Compound  Symmetry  System  Theory  Remark  Result
GaTi₃N₂  P6₃/mmc, no. 194  dilute B_N defect  DFT (r2SCAN)  with a chemical potential of -3.37 eV for the replaced atom  enthalpy of solution from the pure element -0.88 eV
K₂Sn₂Se₅  C2/c, no. 15  -  hybrid DFT (HSE06)  -  calculated Eg^dir 1.85 eV; calculated SOC-corrected band gap 1.68 eV; calculated SOC-corrected minimum direct gap 1.83 eV
BaSn2S3  C2/c  -  r2SCAN+rVV10  -  m*_DOS (electrons) 0.55 m0; effective DOS Nc (T = 300 K) 1e+19 cm^-3; spacing of the two lowest CBs 0.41 eV; valence-band hole effective mass 0.75 m0; hole DOS effective mass 1.4 m0; effective density of states at the valence band edge at 300 K 4.1e+19 cm^-3
DyCoC2  Amm2  -  DFT (r2SCAN)  -  ρa(300 K) 46 μΩ cm; resistivity ρb at T = 300 K 68 μΩ cm; resistivity ρc at T = 300 K 55 μΩ cm
AgBS₂O₈  P4/ncc, no. 130  -  DFT (r2SCAN)  -  ΔE_hull 0.0 meV per atom; E_coh 4.59 eV per atom; crystallographic density Dx 3.75 g cm⁻³
Ga4AlP3NSb  Cm  -  DFT-PBEsol  -  largest normal-mode wavenumber at the simulation cell's Brillouin-zone center 659.4 cm⁻¹
V2SiS4  Fd-3m  -  DFT (r2SCAN)  -  G 52 GPa; E-modulus 132 GPa
BaPt₂SbAs  P2₁/m, no. 11  -  DFT (r2SCAN)  -  spectral reflectance R(λ) at 450 nm 31 %; spectral reflectance R(λ) at 550 nm 46 %; spectral reflectance R(λ) at 633 nm 56 %; spectral reflectance R(λ) at 650 nm 57 %